Calculated properties

Calculations on tetragonal YPtZnAl$_2$ in No. 107 with PBEsol yield a unit cell volume of 181.6 Å³, a number of formula units Z of 2 and a volume per atom of 18.16 Å³.
Calculations on triclinic C$_4$H$_4$N$_2$Br$_2$ in No. 2 with r²SCAN+D4 yield a volume of the conventional unit cell (Z = 4) of 646.1 Å³.
With r²SCAN+D3(BJ), we obtain for orthorhombic BeHg$_3$S$_2$Se$_2$ in No. 42 a unit-cell volume of 760.4 Å³ and a number of atoms in the cell of 32.
With MS2, we obtain for tetragonal TiNb$_2$Si$_2$ in No. 127 a unit cell volume (Z = 2) of 154.1 Å³.
With r²SCAN+D4, we obtain for Cs-I a volume of the unit cell of 244.2 Å³ and a number of atoms in the cell of 2.
Calculations on W3Hf5Si6Ge2 in Pmm2 with LAK yield a conventional cell volume (Z = 1) of 275.5 Å³ and a volume per atom of 17.22 Å³.
With r²SCAN+SOC, we obtain for cubic RhIn$_2$ in No. 225 a volume of the unit cell of 252.4 Å³, a number of atoms in the cell of 12 and a volume per atom of 21.03 Å³.
Calculations on TmTa5B12 in Pmmm with r2SCAN yield a conventional cell volume of 169.2 Å³, a number of atoms in the cell of 18 and a volume per atom of 9.400 Å³.
Calculations on monoclinic Tl$_3$MoF$_7$ in No. 8 with r²SCAN+U yield a conventional cell volume (Z = 2) of 407.7 Å³.
Calculations on tetragonal V$_2$ZnSi$_3$ in No. 123 with r2SCAN yield a conventional cell volume (Z = 1) of 81.24 Å³ and a volume per atom of 13.54 Å³.
With r2SCAN, we obtain for triclinic LaAl$_4$Si$_3$ in No. 2 a conventional cell volume (Z = 6) of 1004 Å³.
With PBE, we obtain for Ga3As2Sb in Cm a unit cell volume of 619.5 Å³ and a number of atoms in the cell of 24.
Calculations on cubic RhSn in No. 198 with r2SCAN yield a volume of the unit cell of 136.9 Å³, a number of atoms in the cell of 8 and a volume per atom of 17.11 Å³.
Calculations on HfZrCN in P3m1 with PET-OMAD-S (machine-learned potential) yield a unit cell volume (4 atoms) of 48.19 Å³.
With r2SCAN, we obtain for Co3PdNi4 in Pmm2 a unit cell volume (8 atoms) of 89.74 Å³.
Calculations on rhombohedral ZnSiN$_2$ in No. 160 with PBEsol yield a unit cell volume (hexagonal axes) of 125.5 Å³, a number of formula units Z of 3 and a volume per atom of 10.46 Å³.